Simulation summary

Compound, Symmetry, Functional, Remark, Result
KVO3, Pbcm, PBE+U, -, unit-cell volume (Z = 4) 339.4 Å³
Ca3Ru2Zn9, Immm, r²SCAN, -, cell volume V 501.2 Å³; number of atoms in the cell 28
NbNi3, #59, GGA-PBEsol, -, volume of the unit cell 95.00 Å³; number of atoms in the cell 8
Zn4SSe2Te, #25, HSE, -, cell volume V 189.6 Å³; number of formula units Z 1
Si7C, #215, GFN1-xTB (tight binding), -, volume of the conventional unit cell 151.1 Å³; number of atoms in the cell 8; volume per atom 18.89 Å³
Nb2Cu3Ti, #194, GGA-PBEsol, -, unit cell volume 169.4 Å³; number of atoms in the cell 12
rhombohedral ScF3, #167, GGA-PBEsol, doubtful, "volume of the conventional unit cell (hexagonal axes, Z = 6) 390.0 Å³; volume per atom 16.25 Å³"
LaRuIrAsP, C222, optB86b-vdW, -, volume of the unit cell 372.0 Å³; number of atoms in the cell 20; volume per atom 18.60 Å³